{"formula": "Ni3PtSi4 (nickel platinum silicide)", "sg": "Pmm2", "xc": "r2SCAN", "remark": "metallic, and in good metals electrons carry most of the heat", "B/G ratio": 2.33, "longitudinal acoustic velocity [km/s]": 5.96, "S-wave velocity V_S [km/s]": 3.12, "Debye-averaged speed of sound [km/s]": 3.49, "θ_Debye [K]": 451, "minimal lattice thermal conductivity (k_min) [W/m-K]": 1.3}
{"formula": "KZn2(BO3)Br2", "sg": "R32", "xc": "r2SCAN", "formation energy from the elements [eV/atom]": -1.93}
{"formula": "Y-Cu-Sn compound Y3CuSn3", "sg": "C2/m", "xc": "r2SCAN", "principal EFG component V_zz at the Cu site [×10²¹ V/m²]": 1.16, "η_Q(Cu)": 0.19, "abs(C_Q) for Cu [MHz]": 6.19, "highest Cu NQR frequency [MHz]": 3.11}
{"formula": "LiSr3NbO6 (lithium strontium niobium oxide)", "sg": "R-3c", "xc": "r2SCAN", "average Bader volume of Li [Å³]": 3.6, "average Bader volume of Sr [Å³]": 16.6, "average Bader volume of Nb [Å³]": 8.7, "average Bader volume of O [Å³]": 15.5}
{"formula": "LaMg2SnN", "sg": "P4/mmm", "xc": "r2SCAN", "C_abs/V of a small sphere in water (400–700 nm) [μm²/μm³]": 13, "C_abs/V of a small sphere in water (700–1350 nm) [μm²/μm³]": 4.4}
{"formula": "HfTeSe4", "sg": "P2/m", "xc": "TASK", "calculated E_gap [eV]": 1.35}
{"formula": "TlCuAsO4", "sg": "C2/c", "xc": "HSE06", "magnitude of the largest Cu magnetic moment within atomic spheres [Bohr magnetons]": 0.74}
{"formula": "LaCo4B4 (lanthanum cobalt boride)", "sg": "P4_2/n", "case": "(130) slab, B termination above CoB", "xc": "r2SCAN", "WF [eV]": 4.00}
{"formula": "U-Ni-Al compound UNi2Al3", "sg": "P6/mmm", "xc": "r2SCAN", "absorptive part ε_2 of the interband dielectric function averaged from 800 to 2500 nm": 39}
{"formula": "Li2PuBr6 (lithium plutonium bromide)", "sg": "P-31m", "xc": "r2SCAN+rVV10", "E_vac − E_CBM (monolayer) [eV]": 6.38, "net magnetisation M of the isolated layer [μB per formula unit]": 4, "layer height h from lowest to highest nucleus [Å]": 3.09, "layer strain upon isolation from the bulk [%]": 0.2, "interlayer spacing in the crystal [Å]": 6.26, "shortest interlayer contact [Å]": 3.90}
{"formula": "CFN", "sg": "Imm2", "case": "P = 2 GPa", "xc": "B1WC", "calculated E_g (direct) [eV]": 7.554}
{"formula": "Y2InC (yttrium indium carbide)", "sg": "R-3m", "xc": "r2SCAN", "⟨q_Bader⟩(Y) [e]": 1.70, "⟨q_Bader⟩(In) [e]": -1.10, "⟨q_Bader⟩(C) [e]": -2.30}
{"formula": "Rb2RuI2Cl4", "sg": "C2/m", "xc": "r2SCAN+rVV10", "volume per atom [A^3/atom]": 30.9}
{"formula": "K2ReO4 (potassium rhenium oxide)", "sg": "C2/m", "xc": "r2SCAN", "total magnetic moment per atom [μ_B/atom]": 0.00}
{"formula": "Sr-Sc-Mg-Pt compound SrScMgPt2", "sg": "I-4m2", "xc": "r2SCAN", "calculated E_gap [eV]": 0.00}
{"formula": "BaLaMnTe4 (barium lanthanum manganese telluride)", "sg": "P2_1/m", "xc": "r2SCAN+rVV10", "shear modulus μ [GPa]": 18.7, "Young modulus [GPa]": 47.7, "lateral contraction ratio ν": 0.28, "ρ [g/cm3]": 5.88, "incompressibility K [GPa]": 35.2, "Ranganathan–Ostoja-Starzewski anisotropy index": 0.54}
{"formula": "orthorhombic NiGe", "sg": "Pnma", "case": "evaluated at temperature T = 600 K", "xc": "r2SCAN", "median mean free path of heat carriers [nm]": 8.2, "median phonon group velocity (heat-carrying modes) [km/s]": 2.7, "median heat-carrier lifetime [ps]": 2.8}
{"formula": "Al3B2As5", "sg": "R3m", "xc": "M06-SX", "calculated E_g (direct) [eV]": 1.405}
{"formula": "Fe-Co-Ir compound Fe2CoIr", "sg": "Fm-3m", "xc": "r2SCAN", "ρ [g/cm3]": 11.86, "signed distance to the hull of all other phases (positive above) [meV per atom]": 23, "atomization energy per atom [eV/atom]": 5.48, "DOS at E_F [per eV per atom]": 0.63}
{"formula": "Au2AgGe (gold silver germanide)", "sg": "Fm-3m", "xc": "r2SCAN", "average Bader volume of Au [Å³]": 19.9, "average Bader volume of Ag [Å³]": 15.7, "average Bader volume of Ge [Å³]": 15.6}
{"formula": "low clinoenstatite MgSiO3", "case": "evaluated at temperature T = 600 K", "xc": "r2SCAN", "phononic part of the thermal conductivity [W/m-K]": 4.8, "isotope-pure lattice thermal conductivity (LTC) [W/m-K]": 4.8, "κ_ph with boundary scattering for 100 nm grains [W/m-K]": 4.0, "phonon thermal diffusivity [mm²/s]": 1.4, "isochoric heat capacity per unit volume [MJ/(m³ K)]": 3.47, "heat-capacity-weighted anharmonic phonon linewidth as a percentage of frequency": 2.4}
{"formula": "MgHgSe2", "sg": "Pna21", "xc": "r2SCAN+rVV10", "elastic stiffness constant C44 [GPa]": 12.2, "elastic stiffness constant C55 [GPa]": 12.0, "elastic stiffness constant C66 [GPa]": 13.2}
{"formula": "Mg-Mn-Pt-Al compound MgMnPt4Al2", "sg": "R-3m", "xc": "r2SCAN", "principal EFG component V_zz at the Al site [×10²¹ V/m²]": 0.05, "η_Q(Al)": 0.00, "abs(C_Q) for Al [MHz]": 0.181, "highest Al NQR frequency [MHz]": 0.054}
{"formula": "LiNbO3-type ZnTiO3", "sg": "R3c", "xc": "r2SCANh", "calculated E_g (direct) [eV]": 4.205, "expt.": "ZnTiO3 (R-3): band gap 3.1 eV"}
{"formula": "Cd3SiO5", "sg": "P4/nmm", "xc": "r2SCAN", "optical dielectric constant": 4.03, "ε_0 − ε_∞": 11.9, "refraction index": 2.01, "optical birefringence": 0.018, "below-bandgap Fresnel reflectance": 0.112, "electronic polarizability volume [Å³ per formula unit]": 14.0}
{"formula": "NiO2 (nickel oxide)", "sg": "R-3m", "case": "evaluated at temperature T = 600 K", "xc": "r2SCAN+U+rVV10", "force from third-order IFCs as % of that from second-order IFCs at classical thermal displacements": 16, "percentage share of four-phonon interactions in the scattering of heat-conducting phonons": 8, "100 × κ_C/(κ_P + κ_C)": 0.00}
{"formula": "SnO2(100) covered by TmN(100)", "xc": "r2SCAN+rVV10 with HSE06 band edges", "remark": "4f levels left out", "valence band step from SnO2 to TmN [eV]": 3.16, "conduction band step from SnO2 to TmN [eV]": 1.24}
{"formula": "MgB7(010) covered by LaScO3(001)", "xc": "r2SCAN+rVV10", "work of separation (WoS) [J/m²]": 2.28, "shortest nearest-neighbor distance across the interface [Å]": 1.44, "interface dipole potential step ΔV [eV]": -0.41}
{"formula": "CoNb3S6 (cobalt niobium sulfide)", "sg": "P6_322", "case": "neutral missing Co atom (VCo), at the Co-rich extreme", "xc": "r2SCAN", "formation enthalpy [eV]": 1.09}
{"formula": "β-TaON", "sg": "P2_1/c", "case": "N interstitial (N_{i})", "xc": "r2SCAN with HSE06 band edges", "remark": "further charges may be stable", "trap level E_t − E_v (+3/+1) [eV]": 0.73, "trap depth E_c − E_t (+3/+1) [eV]": 2.39, "trap level E_t − E_v (+1/-1) [eV]": 1.80, "trap depth E_c − E_t (+1/-1) [eV]": 1.32, "trap level E_t − E_v (-1/-3) [eV]": 2.84}
{"formula": "chalcopyrite Ga2AsP", "sg": "I-42d", "xc": "r2SCAN", "mean energy of the filled arsenic 4p states measured from the valence band edge [eV]": -2.90, "per-atom electron population of the occupied P(3p) states": 3.7, "mean energy of the filled phosphorus 3p states measured from the valence band edge [eV]": -3.28}
{"formula": "Ag2CdSnTe4", "sg": "I-42m", "xc": "PBEsol", "stiffness matrix element C44 [GPa]": 19.17, "Poisson's ratio ν_H in the Hill approximation": 0.364, "aggregate compressional wave velocity V_P [km/s]": 3.212, "shear sound speed (polycrystalline) [km/s]": 1.486, "Θ_D (elastic) [K]": 155.7}